| formula | conventional cell volume [Å³], measured |
|---|---|
| BaTiSi3O9 (benitoite, P-6c2, 28 atoms per cell) | 373 |